{"formula": "NbTa2C3", "sg": "P-6m2", "case": "[0001] axis strained uniaxially by -2%", "xc": "DFT-PBEsol", "remark": "doubtful: the k-mesh, or the interpolation on it, may be too coarse", "energy relative to the unstrained cell [meV/atom]": 10.37, "uniaxial stress, positive in tension [GPa]": -14.32}
{"formula": "Sn8AuPd", "sg": "C222", "case": "under uniaxial strain of +3% in the [010] direction, other dimensions fixed", "xc": "MACE-MPA-0 (machine-learned potential)", "energy relative to the unstrained cell [meV/atom]": 4.860, "uniaxial stress, positive in tension [GPa]": 1.970}
{"formula": "CuAu-ordered GaAlN2", "sg": "P-4m2", "case": "-0.5% biaxial strain in the (001) plane", "xc": "r²SCAN+rVV10", "energy relative to the unstrained cell [meV/atom]": 0.516, "mean in-plane stress, positive in tension [GPa]": -1.441}
{"formula": "2H-carborundum", "case": "(0001)-plane biaxial strain: +3%, cell clamped out of plane", "xc": "GFN1-xTB (tight binding)", "energy relative to the unstrained cell [meV/atom]": 30.81, "mean in-plane stress, positive in tension [GPa]": 13.65}
{"formula": "trigonal trimagnesium diantimonide", "case": "[11-20] axis strained uniaxially by +2%", "xc": "DFT-PBEsol", "energy relative to the unstrained cell [meV/atom]": 1.545, "uniaxial stress, positive in tension [GPa]": 0.894}
{"formula": "rock-salt SrO", "sg": "Fm-3m", "case": "-0.5% biaxial strain in the (111) plane", "xc": "PBEsol+D3(BJ)", "energy relative to the unstrained cell [meV/atom]": 0.520, "mean in-plane stress, positive in tension [GPa]": -0.945}
{"formula": "zinc-blende aluminum monophosphide", "sg": "F-43m", "case": "under biaxial strain of -3% in the (001) plane", "xc": "SCAN", "energy relative to the unstrained cell [meV/atom]": 17.09, "mean in-plane stress, positive in tension [GPa]": -4.610}
{"formula": "TiSiC2", "sg": "P3m1", "case": "+2.25% uniaxial strain along [11-20]", "xc": "DFT-r2SCAN", "energy relative to the unstrained cell [meV/atom]": 4.721, "uniaxial stress, positive in tension [GPa]": 5.767}
{"formula": "Hf2TiVN4", "sg": "Cmmm", "case": "+1% biaxial strain in the (001) plane", "xc": "MACE-MPA-0 (machine-learned potential)", "energy relative to the unstrained cell [meV/atom]": 2.965, "mean in-plane stress, positive in tension [GPa]": 4.407}
{"formula": "HgK4CS", "sg": "R3m", "case": "under biaxial strain of +2% in the (0001) plane", "xc": "DFT-PBEsol", "energy relative to the unstrained cell [meV/atom]": 1.847, "mean in-plane stress, positive in tension [GPa]": 0.791}
{"formula": "metallic silver (Ag)", "case": "under biaxial strain of -2% in the (001) plane", "xc": "DFT-PBEsol", "remark": "doubtful", "energy relative to the unstrained cell [meV/atom]": 3.746}
{"formula": "anatase titanium(IV) oxide", "sg": "I41/amd", "case": "under biaxial strain of -1% in the (001) plane", "xc": "PET-OMat-S (machine-learned potential)", "energy relative to the unstrained cell [meV/atom]": 2.050, "mean in-plane stress, positive in tension [GPa]": -2.722}